When Ga₃AlS₄Te₂ in Cm, No. 8 is calculated with GGA-PBEsol, the unit cell volume is 502.5 Å³ and the number of formula units Z is 2.